Simulation summary

TaRuB (tantalum ruthenium boride) [Pmma] by r2SCAN meta-GGA -> magnetic moment 0.00 μB per formula unit
Ag2NiO2 [P-3m1] by r2SCAN meta-GGA -> magnetic moment 0.16 μB per formula unit
MnSb3 (manganese antimonide) [Pnma] by r2SCAN meta-GGA -> magnetic moment 3.7 μB per formula unit
O9 Sb2 Sr3 Zn1 [P-3m1] by r2SCAN meta-GGA -> magnetic moment 0.00 μB per formula unit
O4 S1 Zn5 [I-4] by r2SCAN meta-GGA -> magnetic moment 0.00 μB per formula unit
quadruple perovskite LaCu3Ru4O12 by r2SCAN meta-GGA -> magnetic moment 4.0 μB per formula unit
As2 Ga3 O14 Te1 Tl3 [P321] by HSE06 hybrid DFT -> magnetic moment 0.00 μB per formula unit
CrCoPd6 intermetallic [P4/mmm] by optB86b-vdW (remark: not the ground state) -> magnetic moment 5.82 μB per formula unit